ZnGaAsS (space group R3m), Co on Zn's site, in the growth that favours it most | r2SCAN with HSE06 band edges (remark: further charges may be stable) | E_form (EF at midgap) 0.19 eV
Be1 Cu2 Si1 Te4 (space group I4̄2m, no. 121), Cu-on-Be antisite (Cu_Be), defect formation energy minimized over growth conditions | r2SCAN+rVV10 with HSE06 band edges | E_form (EF at midgap) -0.29 eV